Calculated properties

Al5Cu (Pmmm) by PET-OMAD-S (machine-learned potential) -> volume of the unit cell (Z = 1) 91.00 Å³
vacancy-ordered double perovskite Cs2SnCl6 (Fm-3m) by PET-OMat-S (machine-learned potential) -> conventional cell volume 1244 Å³, number of formula units Z 4, volume per atom 34.57 Å³